{"compound": "RbNaCdS2", "space_group": "I-4m2", "method": "PET-OMat-S (machine-learned potential)", "heat of formation [eV atom⁻¹]": -0.93}
{"compound": "Sr₃Cu₂O₅", "space_group": "Immm", "method": "r2SCAN+U", "heat of formation [eV atom⁻¹]": -2.22}
{"compound": "Sr₅Ta₄O₁₅", "space_group": "P-3c1", "method": "r2SCAN", "heat of formation [eV atom⁻¹]": -3.33}
{"compound": "TaV₂Si₆", "space_group": "C222", "method": "HSE06", "remark": "doubtful: it includes the strain energy of another functional's geometry", "heat of formation [eV atom⁻¹]": -0.51}